Q: What does HSE06+D3 give for CdHgTe2 [Pnma]?
A: The total spin moment per formula unit is 0.00 μB.